Within r²SCAN+U, LiFe2NbO6 in No. 146 is found to have a volume of 10.6 Å³ per atom.